formula  space group  method  remark  result
Sc2O3  Immm  HSE06 hybrid DFT  -  unit-cell volume 125.0 Å³; number of formula units Z 2
Sr2Ba3CdPb2Te8  C2/m  r2SCAN meta-GGA  -  unit-cell volume (32 atoms) 1229 Å³; volume per atom 38.41 Å³
perovskite BaSnO3  -  rigid-ion Morse (force field)  -  unit-cell volume (5 atoms) 70.20 Å³
W3Ge2Si4  C2/m  PET-OMat-S (machine-learned potential)  -  unit-cell volume (18 atoms) 256.5 Å³
CaLaZn3In  P3m1  HSE06 hybrid DFT  -  unit-cell volume 147.0 Å³; number of atoms in the cell 6
CdZn4Se5  I-4m2  Stillinger-Weber (force field)  -  unit-cell volume (20 atoms) 474.1 Å³
W2STe3  Cm  r2SCAN+rVV10  -  unit-cell volume 281.9 Å³; number of formula units Z 2
ZnZrO3  Pnma  OFR2  -  unit-cell volume 227.9 Å³; number of atoms in the cell 20
ZnSeO4  I-4  r2SCAN meta-GGA  -  unit-cell volume (Z = 2) 200.6 Å³
Ti4MoCo  Cmmm  DFT (PBEsol)  -  unit-cell volume 176.8 Å³; number of formula units Z 2; volume per atom 14.73 Å³
SrCaBr4  R-3m  DFT (PBE)  -  unit-cell volume (hexagonal axes) 586.2 Å³; number of atoms in the cell 18
Na3NO4  Cm  r2SCAN meta-GGA  -  unit-cell volume 185.8 Å³; number of atoms in the cell 16
Sc4PdIn3  P4/mmm  SevenNet-l3i5 (machine-learned potential)  -  unit-cell volume 172.5 Å³; number of formula units Z 1
arsenolite (As2O3)  Fd-3m  r2SCAN+D3(BJ)  doubtful: two programs disagree under rev-vdW-DF2  unit-cell volume (Z = 16) 1298 Å³
BaAg2HfO4  C2/m  DFT (PBE)  -  unit-cell volume 296.2 Å³; number of formula units Z 2
Ag2SnCl6  R-3  rev-vdW-DF2  -  unit-cell volume (hexagonal axes, 27 atoms) 652.8 Å³
SnS2  P42/nmc  PET-OMat-S+D3(BJ) (machine-learned potential)  -  unit-cell volume 151.4 Å³; number of atoms in the cell 6
Rb2PtBr5  P4/mmm  r2SCAN+rVV10  -  unit-cell volume (8 atoms) 274.7 Å³; volume per atom 34.34 Å³
InGa5As3Sb3  P3m1  PET-MAD-S 1.6 (machine-learned potential)  -  unit-cell volume (Z = 1) 321.6 Å³
Zr4MoIr3  I4/mmm  PET-OMat-S (machine-learned potential)  -  unit-cell volume 288.4 Å³; number of formula units Z 2
Mg2Cd2TeS3  Pm  PET-MAD-S 1.6 (machine-learned potential)  -  unit-cell volume 220.5 Å³; number of formula units Z 1
Pd4Au3  Immm  DFT (PBEsol)  -  unit-cell volume 217.7 Å³; number of atoms in the cell 14; volume per atom 15.55 Å³
NaLiRu2O6  C2  MACE-MPA-0 (machine-learned potential)  doubtful: it relaxed to a cell whose proportions differ from the given one's by over 8%  unit-cell volume 258.2 Å³; number of formula units Z 2
Mo2S3Te  P-6m2  DFT-LDA  -  unit-cell volume 224.1 Å³; number of formula units Z 2; volume per atom 18.67 Å³
SrCaBe4As4  P-3m1  r2SCAN+rVV10  -  unit-cell volume 182.2 Å³; number of atoms in the cell 10; volume per atom 18.22 Å³
Mo2Al  P-3m1  HSE06 hybrid DFT  -  unit-cell volume 45.39 Å³; number of formula units Z 1
BeInAlTe4  I-4  r2SCAN meta-GGA  -  unit-cell volume (14 atoms) 435.8 Å³
TlBa2RuO6  C2/m  r2SCAN meta-GGA  -  unit-cell volume (Z = 2) 290.4 Å³; volume per atom 14.52 Å³
GaAlAs2  P-4m2  AM05  -  unit-cell volume 183.1 Å³; number of formula units Z 2
CuAu3Be4  R3  r2SCAN meta-GGA  -  unit-cell volume (hexagonal axes, 24 atoms) 292.1 Å³
HfZr3Pb2As2  P-6m2  r2SCAN meta-GGA  -  unit-cell volume (16 atoms) 364.2 Å³; volume per atom 22.76 Å³
marcasite-type OsP2  Pnnm  r2SCAN meta-GGA  -  unit-cell volume (Z = 2) 88.68 Å³